DFT results

r2SCAN+U, quasi-harmonic to first order run on CuCrO2 (space group P63/mmc) finished: c-axis thermal expansion coefficient at 300 K (r2SCAN+U) = 0.6 ppm/K